First-principles data

Within r2SCAN+rVV10, Y4Te3I [Cmmm, orthorhombic] is found to have a majority-minus-minority spin polarisation of the current of 0.00 %, a root mean square Fermi velocity of 4.91 10⁵ m/s, a lowest intraband plasma frequency over all polarization directions of 2.53 eV, a resistivity × mean free path (ρλ) of 22.5 10⁻¹⁶ Ω m², a best-axis ρλ product of 14.4 10⁻¹⁶ Ω m² and a resistivity scaling figure of merit ρ_0 × λ (worst axis) of 39.5 10⁻¹⁶ Ω m².
CaFe2O3 [Pmmn, orthorhombic] was studied in r2SCAN+U, where its magnetization M equals 0.00 μB per atom.
Within r2SCAN, CaAg2Zn10 [Fmmm, orthorhombic] is found to have a 44 component of the elastic stiffness tensor in Voigt notation of 55.3 GPa, a 55 component of the elastic stiffness tensor in Voigt notation of 26.7 GPa and a 66 component of the elastic stiffness tensor in Voigt notation of 33.9 GPa.
ScRhPtGa [I-4m2] was studied in r2SCAN, where its average Bader volume per Sc atom equals 9.3 Å3, its average Bader volume per Rh atom equals 18.2 Å3, its average Bader volume per Pt atom equals 21.1 Å3 and its average Bader volume per Ga atom equals 12.8 Å3.
V_Ca^{×} in CaSeO4 [Cmce, orthorhombic] (Ca-rich limit) was studied in r2SCAN, where its E_f equals 12.56 eV.
The random-alloy phase of CdSSe (Se fraction 0.114) [P6_3mc, hexagonal] was studied in r2SCAN+rVV10, where its cell volume per atom equals 25.4 Å^3/atom.
KThCu2P2 [P-3m1, trigonal] was studied in r2SCAN, where its centre of gravity of the occupied Cu 3d states with respect to the Fermi energy equals -3.66 eV, its electron occupation of the 3p subshell per phosphorus atom equals 4.1 and its centre of gravity of the occupied P 3p states with respect to the Fermi energy equals -3.39 eV.
Within r2SCAN+U, Rb2Mn(SO4)F3 [P21/c] is found to have a V_zz(S) of 3.40 ×10²¹ V/m², a S quadrupolar asymmetry parameter η_Q of 0.76, a S NQCC (absolute value) of 5.70 MHz and a highest S NQR frequency of 3.11 MHz.
Within HSE06, BaHoCuTe3 [Cmcm] (remark: 4f levels left out) is found to have a calculated VBM–CBM gap of 1.12 eV.
O vacancy in SeO2 [P42/mbc] (site 8h at 0.06 0.83 0, in the growth that favours it most) was studied in r2SCAN+rVV10 with HSE06 band edges (remark: further charges may be stable; The perfect crystal gains by a distortion that a defect or a carrier set off in another calculation, so it is probably unstable at 0 K, and these numbers are for the undistorted form), where its formation energy with the Fermi level at midgap equals 1.02 eV.
La2Te [Cmcm, orthorhombic] was studied in r2SCAN+rVV10, where its electron occupation of the 5p subshell per tellurium atom equals 4.2 and its centre of gravity of the occupied Te 5p states with respect to the Fermi energy equals -3.79 eV.
Within HSE06, Ag2PbSiO4 [I-4, tetragonal] is found to have a calculated VBM–CBM gap of 2.67 eV.
Within r2SCAN, BaPt6Si4 [P1, triclinic] is found to have a R(450 nm) of 45 %, a R(550 nm) of 47 %, a R(633 nm) of 52 % and a R(650 nm) of 53 %.
Within r2SCAN, V2NiPt3 [Pmm2, orthorhombic] is found to have a D_calc of 15.1 g/cc.
Within r2SCAN+rVV10, amorphous Si39Te11Se50 (at.%) (remark: a learned potential made the glass; this method failed its lab check; its conductivities tend to be low) is found to have an Allen–Feldman thermal conductivity κ_AF at T = 100 K of 0.126 W/(m·K), an Allen–Feldman thermal conductivity κ_AF at T = 150 K of 0.140 W/(m·K), an Allen–Feldman thermal conductivity κ_AF at T = 200 K of 0.148 W/(m·K), an Allen–Feldman thermal conductivity κ_AF at T = 250 K of 0.153 W/(m·K), an Allen–Feldman thermal conductivity κ_AF at T = 400 K of 0.160 W/(m·K) and an Allen–Feldman thermal conductivity κ_AF at T = 500 K of 0.162 W/(m·K).
Within r2SCAN+U, La4CuNiO8 [C2/m, monoclinic] is found to have a shortest Cu–O bond length of 1.89 Å, a shortest Ni–O bond length of 1.93 Å and a shortest La–O bond length of 2.28 Å.
orthorhombic Si2N2O (010) covered by γ′-Cu3Al (100) was studied in r2SCAN+rVV10 (remark: this method failed a lab check: work of separation), where its interface separation energy equals 2.02 J/m².
The 197Au Mössbauer parameters of LaAg4Au [F-43m, cubic] was studied in r2SCAN, where its QS(Au) equals 0.00 mm/s.
Zn_Ba in BaZnP2O7 [P-1, triclinic] was studied in r2SCAN with HSE06 band edges, where its no-phonon line energy for hole trapping by the defect in charge state -1 equals 4.70 eV, its relaxation energy for hole capture in charge state -1 equals 1.58 eV, its mean phonon energy ħω for hole capture at q = -1 equals 54 meV, its Huang–Rhys factor S (lower bound, hole capture, q = -1) equals 29.2, its classical hole capture barrier from the configuration coordinate diagram (initial charge -1) equals 1.54 eV and its PL peak position for radiative hole capture by the -1 charge state equals 3.12 eV.
CaNi2Ga [R-3m, rhombohedral] was studied in r2SCAN, where its avg. Bader charge (Ca) equals 1.38 e, its avg. Bader charge (Ni) equals -0.62 e and its avg. Bader charge (Ga) equals -0.14 e.
In2Ga3Al3N8 [P3m1, trigonal] was studied in PBEsol, where its CBM effective mass equals 0.18 mₑ.
RbNiSbF6 [P3, trigonal] was studied in r2SCAN+U, where its E above hull equals 88 meV atom⁻¹, its D_calc equals 4.10 g/cc and its SOC-corrected formation energy equals -2.511 eV/atom.
Nb3W2Mo2 [P-1] was studied in r2SCAN, where its 45 component of the elastic stiffness tensor in Voigt notation equals -19.0 GPa, its 46 component of the elastic stiffness tensor in Voigt notation equals -23.2 GPa and its 56 component of the elastic stiffness tensor in Voigt notation equals -2.4 GPa.
Zr2TiPd4Sb4 [I-42m, tetragonal] was studied in HSE06, where its mixing enthalpy with respect to I-42m Zr3Pd4Sb4 and I-42m Ti3Pd4Sb4 equals 6.810 meV atom⁻¹.